S2 Zr1 (#186) by HSE06+D3(BJ) => unit-cell volume 129.5 Å³, number of atoms in the cell 6
LaIrSi-type BaPtAs by r2SCAN+rVV10 => volume of the conventional unit cell (12 atoms) 304.6 Å³, volume per atom 25.38 Å³
Ga3 Mn5 (#140) by DFT (r2SCAN) => conventional cell volume (32 atoms) 476.3 Å³
B2 Cu2 S3 Se1 (#1) by DFT (r2SCAN) => unit cell volume 235.6 Å³, number of atoms in the cell 16